Calculated properties

Within DFT-r2SCAN, Zr₂HfC₂ [Immm, #71] is found to have a Zr NQCC (absolute value) of 29.6 MHz, a max. NQR freq. (Zr) of 8.79 MHz, an EFG tensor eigenvalue Vzz for C of -0.47 ×10²¹ V/m² and a C quadrupolar asymmetry parameter ηQ of 0.66. The (001) surface of Gd2ZrO5 [Cmcm] (ending in Gd over O, from the bulk band edges) was studied in DFT-r2SCAN, where its surface electron affinity equals -0.1 eV.